DFT results

InGa5Al2Te8 (#156) by PET-OMAD-S+D3(BJ) (machine-learned potential) => volume of the conventional unit cell (16 atoms) 458.2 Å³
NaBa4B3N6 (#229) by r2SCAN => unit cell volume 495.3 Å³, number of atoms in the cell 28
Heusler MgPd2In by LAK => unit cell volume (16 atoms) 282.9 Å³
Y2ZrGaN (#123) by r2SCAN => volume of the unit cell (5 atoms) 99.85 Å³
BiGaTe2H2 (#25) by PBEsol => unit cell volume (6 atoms) 125.5 Å³
Cd4SSe2Te (#156) by Stillinger-Weber (force field) => unit cell volume 227.1 Å³, number of formula units Z 1
CsNiO2 (C2/c) by r2SCAN+U => unit cell volume (16 atoms) 353.1 Å³
Mo3Ag (#223) by r2SCAN => unit cell volume (Z = 2) 126.1 Å³
GaAlIn2NAs3 (#25) by PBEsol => unit cell volume 174.4 Å³, number of formula units Z 1, volume per atom 21.80 Å³
Pt2CoGa (P4/mmm) by r2SCAN => unit cell volume (Z = 1) 56.16 Å³
Ba3GeO (#221) by PBEsol+D3 => volume of the conventional unit cell (5 atoms) 149.2 Å³
Mg2VN3 (#36) by r2SCAN => unit cell volume (Z = 4) 287.8 Å³
InNbWN4 (#91) by r2SCAN => conventional cell volume (28 atoms) 345.5 Å³, volume per atom 12.34 Å³
AuBiSe2 (#156) by PBEsol => unit-cell volume (Z = 1) 114.6 Å³
Au2SnS2Se (#36) by r2SCAN+rVV10 => cell volume V 615.2 Å³, number of atoms in the cell 24
NpPt (#63) by r2SCAN => volume of the unit cell (Z = 4) 186.2 Å³
Pd2Co2GeSi3 (#6) by PBE => volume of the unit cell (8 atoms) 110.4 Å³
AlBN2 (#156) by MACE-MPA-0 (machine-learned potential) => cell volume 131.4 Å³, number of formula units Z 4
Sc2Hf5ZrN8 (I4/mmm) by N12 => unit cell volume 356.9 Å³, number of atoms in the cell 32, volume per atom 11.15 Å³
Na2WS4 (#121) by r2SCAN+rVV10 => unit cell volume (Z = 2) 356.6 Å³
HgAlSBr (P3m1) by PET-MAD-S 1.6+D3(BJ) (machine-learned potential) => unit cell volume (Z = 1) 108.0 Å³
SC16 GaAs (#205) by MACE-MPA-0+D3(BJ) (machine-learned potential) => unit-cell volume (16 atoms) 338.8 Å³
Fe5Ni (#65) by r2SCAN => cell volume (12 atoms) 139.4 Å³, volume per atom 11.62 Å³
Na2AlBO4 (#82) by r2SCAN => unit cell volume 164.2 Å³, number of atoms in the cell 16